crystal & symmetry & functional & avg. Bader vol. (Y) [Å3] & avg. Bader vol. (Mn) [Å3] & avg. Bader vol. (Pd) [Å3] & avg. Bader vol. (O) [Å3] \\
\hline
Y2MnPdO6 & P21/c & r2SCAN+U & 12.1 & 6.8 & 13.1 & 11.9 \\